With r2SCAN meta-GGA, we obtain for the (102) surface of MgIr2PtGe2 (space group Pnma) a work function of 4.22 eV. Calculations on the (20-1) surface of In5Sn2Bi5 (space group C2/m) with RPBE yield a work function of 3.89 eV. Calculations on a (110)-oriented InIr2Mg surface (space group Fm-3m) (4.5 Å thin film) with HSE06 hybrid DFT yield a work function of 3.65 eV. Calculations on a (001)-oriented ordered ScAs0.5P0.5 surface (space group I41/amd) with r2SCAN meta-GGA yield a work function of 4.40 eV.